When BaAu2Sn2 (I4/mmm) is calculated with r2SCAN+SOC, the unit cell volume (Z = 2) is 262.8 Å³ and the volume per atom is 26.28 Å³.
We ran DFT (PBE) on ZrSi3C2Ge2 (Cm) and found that its unit cell volume (16 atoms) is 242.6 Å³.
When Ta4ZnB (P4/mcc) is calculated with DFT (PBEsol), the unit cell volume is 177.6 Å³ and the number of atoms in the cell is 12.
We ran PET-MAD-S 1.6 (machine-learned potential) on rhombohedral double perovskite TaBiBa2O6 and found that its unit cell volume (hexagonal axes, Z = 3) is 472.5 Å³ and its volume per atom is 15.75 Å³.
We ran r2SCAN meta-GGA on La3Mn2Fe3O12 (R3) and found that its unit cell volume (hexagonal axes) is 690.6 Å³ and its number of atoms in the cell is 60.
When Ti2SrSi2 (P-3m1) is calculated with optB86b-vdW, the unit cell volume (Z = 1) is 117.6 Å³ and the volume per atom is 23.52 Å³.
When MgGeSi2O6 (R3) is calculated with DFT-LDA, the unit cell volume (hexagonal axes) is 334.9 Å³ and the number of atoms in the cell is 30.
When Li2Ni3Al2O8 (P1) is calculated with r2SCAN+U, the unit cell volume (30 atoms) is 267.9 Å³ and the volume per atom is 8.930 Å³.
We ran r2SCAN meta-GGA on AuZrGe2 (P4/mmm) and found that its unit cell volume is 71.41 Å³, its number of formula units Z is 1 and its volume per atom is 17.85 Å³.
When AlInSc2N4 (Cmmm) is calculated with r2SCAN meta-GGA, the unit cell volume is 176.0 Å³ and the number of formula units Z is 2.
We ran PET-MAD-S 1.6 (machine-learned potential) on TiMoAl6 (Cmmm) and found that its unit cell volume (Z = 2) is 242.4 Å³.
We ran r2SCAN meta-GGA on Zn5O4S (Pnma) and found that its unit cell volume (Z = 4) is 454.8 Å³.
When ZnCd2S3 (Imm2) is calculated with r2SCAN meta-GGA, the unit cell volume (Z = 2) is 278.9 Å³.
When cubic silver oxide is calculated with PET-OMAD-S+D3(BJ) (machine-learned potential), the unit cell volume is 101.3 Å³ and the number of atoms in the cell is 6.
We ran HSE06 hybrid DFT on Bi3Ga3Au4 (P3m1) and found that its unit cell volume (Z = 1) is 235.1 Å³.
When Zr8Ru3Pd (P4/mmm) is calculated with r2SCAN meta-GGA, the unit cell volume is 231.6 Å³, the number of formula units Z is 1 and the volume per atom is 19.30 Å³.
We ran HISS on AlCuNiTi (P6_3mc) and found that its unit cell volume (8 atoms) is 106.6 Å³.
We ran DFT (PBE) on CuCo (P-6m2) and found that its unit cell volume is 23.26 Å³, its number of atoms in the cell is 2 and its volume per atom is 11.63 Å³.
When Co4P4Se3S (R3) is calculated with PET-OMAD-S (machine-learned potential), the unit cell volume (hexagonal axes, 36 atoms) is 493.1 Å³.
We ran r2SCAN meta-GGA on Mo4GaS8 (F-43m) and found that its unit cell volume (52 atoms) is 938.1 Å³.
We ran RPBE on TcOsO6 (P4/mmm) and found that its unit cell volume (8 atoms) is 108.4 Å³.
When MoSeF7 (P2_1) is calculated with r2SCAN+U+rVV10, the unit cell volume is 537.1 Å³ and the number of atoms in the cell is 36.
When Bi2CdSr2 (Cmc2_1) is calculated with DFT (PBEsol), the unit cell volume is 682.9 Å³, the number of atoms in the cell is 20 and the volume per atom is 34.14 Å³.
When Rh3Hf (Pm-3m) is calculated with HSE06 hybrid DFT, the unit cell volume is 59.48 Å³, the number of atoms in the cell is 4 and the volume per atom is 14.87 Å³.